Computed values

When the (010) wolframite-type VInO4 surface [No. 13] (terminated by 2 O over V) is calculated with r2SCAN, the calculated Eg,surf is 1.84 eV.
We ran r²SCAN+rVV10 on the (01-1) C18H10CuN4O4 surface [No. 2] (terminated by H (out of CuCONH) over CH, CH (out of C2H), C (out of C2H), N, C, CuCON (out of CuCONH) and C) and found that its calculated Eg,surf is 1.56 eV.